At the PBEsol+DMFT at 600 K level, kotoite-type Mn₃(BO₃)₂ (double counting: following, kelvin: 600) shows a magnetic ions' share of the states at the poorer edge of the gap by DMFT, taken as 0 if there is no gap or a wide band sets it of 0.0 % and a mean lasting moment of the Mn atoms by DMFT of 4.9 μB.